Computed values

formula  space group  functional  net magnetization [μB/atom]  experiment
CaHfZn intermetallic  P4/nmm  r²SCAN  0.00  -
yttrium indium oxide Y3InO6  Ia-3  r²SCAN  0.00  -
iron germanide FeGe  Pnma  r²SCAN  1.01  FeGe (B20, P213): saturation moment per atom = 0.5 μB (bulk, field-saturated helimagnet)
BaBi intermetallic  P-62m  r²SCAN  0.00  -
aluminum silicide Al4Si  I4/m  r²SCAN  0.00  -
tin selenide SnSe  Cmcm  HSE06+D3  0.00  -
LaSc2Au3 intermetallic  P4/mmm  r²SCAN  0.02  -
PdAsTe  P213  r²SCAN  0.00  -